Simulation summary

At the r2SCAN level, monoclinic La11Ni4Ge6 (C2/m, No. 12) shows a real part of the dielectric function at 633 nm of 2.7 and an optical dielectric constant (imaginary part, 633 nm) of 18.
At the r2SCAN+rVV10 level, hexagonal La4TeS3 (P63/mmc, No. 194) shows a real part of the dielectric function at 633 nm of -2.4 and an optical dielectric constant (imaginary part, 633 nm) of 2.3.
At the r2SCAN level, tetragonal Y3Ru2Cu (P4/mmm, No. 123) shows a real part of the dielectric function at 633 nm of -0.85 and an optical dielectric constant (imaginary part, 633 nm) of 17.
According to r2SCAN, orthorhombic Sc2Ag3Sn3 (Pmmm, No. 47) has a real part of the dielectric function at 633 nm of -6.8 and an optical dielectric constant (imaginary part, 633 nm) of 25.
According to r2SCAN+rVV10, YZrTe4 (P2/m) has a real part of the dielectric function at 633 nm of 4.8 and an optical dielectric constant (imaginary part, 633 nm) of 12.
At the r2SCAN level, tetragonal LaTi2Ir2 (I4/mmm, No. 139) shows a real part of the dielectric function at 633 nm of 0.03 and an optical dielectric constant (imaginary part, 633 nm) of 21.
According to r2SCAN, tetragonal Fe5Rh4Ir (P4/mmm, No. 123) has a real part of the dielectric function at 633 nm of 3.8 and an optical dielectric constant (imaginary part, 633 nm) of 24.
According to r2SCAN, tetragonal La2CoIn (P4/mmm, No. 123) has a real part of the dielectric function at 633 nm of 1.5 and an optical dielectric constant (imaginary part, 633 nm) of 25.